r2SCAN+rVV10 predicts that V2PdN [R3m] has a unit cell volume (hexagonal axes) of 137.3 Å³ and a number of atoms in the cell of 12.
OFR2 predicts that Lu2PdAg [P4/mmm] has a volume of the conventional unit cell (4 atoms) of 82.17 Å³.
PET-MAD-S 1.6 (machine-learned potential) gives Hf [Im-3m] a cell volume (2 atoms) of 44.13 Å³.
r2SCAN meta-GGA predicts that KYMn2O6 [Pmc21] has a unit-cell volume (Z = 2) of 210.8 Å³.
r2SCAN meta-GGA gives Y2PtAu [Amm2] a cell volume V (Z = 2) of 183.5 Å³.
r2SCAN meta-GGA predicts that Zr2CSi [P63/mmc] has a unit-cell volume (8 atoms) of 129.7 Å³.
TM gives KAsO3 [R-3] a volume of the unit cell (hexagonal axes) of 396.4 Å³ and a number of formula units Z of 6.
PET-OMAD-S (machine-learned potential) gives NaSr2RbCl6 [R3] a volume of the conventional unit cell (hexagonal axes, 30 atoms) of 939.3 Å³.